With DFT (PBEsol), we obtain for MgCd₂Hg₂O₅ (P1, No. 1) (remark: doubtful: the cell and its end members may not have kept one structure) an enthalpy of mixing ΔH_mix from the I4̄ end members MgCd₄O₅ and MgHg₄O₅ of -2.684 meV atom⁻¹.